Task: estimate the r2SCAN+D3(BJ) result for GaIn2BAs4 in P3m1, No. 156.
Answer: calculated energy gap 0.00 eV

Task: estimate the BEEF-vdW result for P at the S position (next to 1 Zn) in Zn2In2S5 in R3m, No. 160 (1 in 20) (remark: doubtful: it includes the strain energy of another functional's geometry).
Answer: ΔE_sub 2.03 eV

Q: What does r2SCAN+rVV10 give for BiInSi2Te6 in P312, No. 149?
A: The bulk elastic modulus is 24 GPa.

Q: What does HSE06 with spin–orbit coupling give for p-type conduction in CdSiAsP in Cc, No. 9?
A: The (S²σ/τ)_max at T = 300 K subject to abs(S) ≥ 100 μV/K is 6.2 ×10¹⁰ W/(m K² s).

Q: What does r2SCAN+rVV10 give for the Mg2Si(111)/CuAlS2(110) interface?
A: The work of interfacial separation is 0.850 J/m2, the smallest cross-interface atomic separation is 2.31 Å and the potential step due to the interface dipole is -2.06 eV.

Q: What does PBEsol+DMFT give for Ca2CoNi3 in C2/m, No. 12 (+1.2% uniaxial strain along [010])?
A: The calculated energy gap is 0.00 eV.

Q: What does r2SCAN+rVV10 give for TlInICl in R3m, No. 160?
A: The magnitude of the Cl quadrupole coupling constant is 0.254 MHz and the highest-frequency Cl NQR line is 0.127 MHz.

Q: What does r2SCAN meta-GGA give for Mg4ZnSe5 in R3m, No. 160?
A: The calculated energy gap is 2.54 eV.